{"compound": "K4U3MoO12", "space_group": "I4/mmm", "method": "r2SCAN+U", "mean Bader charge (K) [e]": 0.85, "mean Bader charge (U) [e]": 2.94, "mean Bader charge (Mo) [e]": 2.04, "mean Bader charge (O) [e]": -1.19}
{"compound": "Ni5Sb2", "space_group": "C2/m", "method": "r2SCAN", "mean Bader charge (Ni) [e]": -0.10, "mean Bader charge (Sb) [e]": 0.24}